First-principles data

formula, space group, theory, volume of the conventional unit cell (8 atoms) [Å³]
Al2B2N2SbAs, Pmm2, PBE+D3(BJ), 131.0